## La8PdAs3Te4 in R-3m
r2SCAN+rVV10 results
shear modulus: 32.7 GPa
Young's modulus: 83.5 GPa
Poisson ratio: 0.28
density: 6.44 g/cm³
hydrostatic bulk modulus: 62.1 GPa
universal anisotropy index: 1.2